Crystal & Space group & Method & Result \\
\hline
intermetallic Ba6MgZn2In3 & Immm, No. 71 & HSE06 hybrid DFT & unit-cell volume (Z = 2) 912.8 Å³ \\
cubic Ag3PO4 & - & r2SCAN meta-GGA & volume of the conventional unit cell (16 atoms) 217.9 Å³ \\